{"compound": "Ag3BiTe4", "space_group": "R3m", "method": "r2SCAN+rVV10", "unit-cell volume (hexagonal axes) [Å³]": 751.7, "number of atoms in the cell": 24}
{"compound": "Hf2SSe3", "space_group": "Cm", "method": "rev-vdW-DF2", "volume of the conventional unit cell [Å³]": 289.9, "number of formula units Z": 2}
{"compound": "Sn2GePb5", "space_group": "P3m1", "method": "hybrid DFT (HSE06)", "volume of the unit cell [Å³]": 299.8, "number of atoms in the cell": 8, "volume per atom [Å³]": 37.47}
{"compound": "PbS2", "space_group": "I4/mcm", "method": "PET-MAD-S 1.6 (machine-learned potential)", "unit cell volume [Å³]": 287.7, "number of atoms in the cell": 12}
{"compound": "VMnGaC", "space_group": "P63mc", "method": "DFT (LDA)", "cell volume (Z = 2) [Å³]": 87.15}
{"compound": "Ag5Sn", "space_group": "R32", "method": "r2SCAN+D3(BJ)-ATM", "unit cell volume (hexagonal axes, 18 atoms) [Å³]": 323.4}
{"compound": "Sr2GaCrO6", "space_group": "Fm-3m", "method": "r2SCAN+U", "unit-cell volume (Z = 4) [Å³]": 450.8}
{"compound": "SrGeAs2", "space_group": "I-42d", "method": "r2SCAN+rVV10", "unit cell volume [Å³]": 421.0, "number of formula units Z": 4, "volume per atom [Å³]": 26.31}
{"compound": "CuMg2IrO6", "space_group": "P21/c", "method": "r2SCAN+U", "conventional cell volume [Å³]": 207.4, "number of atoms in the cell": 20, "volume per atom [Å³]": 10.37}
{"compound": "YFe2Si2", "space_group": "I4/mmm", "method": "PET-OMat-S (machine-learned potential)", "unit-cell volume (10 atoms) [Å³]": 149.0}
{"compound": "SrWN3", "space_group": "P21/c", "method": "DFT (r2SCAN)", "cell volume V (Z = 4) [Å³]": 297.2, "volume per atom [Å³]": 14.86}
{"compound": "CsScNb2O7", "space_group": "P4/mmm", "method": "DFT-PBE", "volume of the conventional unit cell [Å³]": 169.7, "number of atoms in the cell": 11}